First-principles data

Task: estimate the r2SCAN+U+rVV10 result for BiCrI6 in C2.
Answer: in-plane effective mass of holes 1.6 m0, valence-band density-of-states effective mass 2.5 m0, effective density of states in the valence band at 300 K 9.7e+19 cm⁻³, energy offset ΔE to the next same-spin valence band 0.06 eV and separation of the valence-band edges of the two spin channels 0.08 eV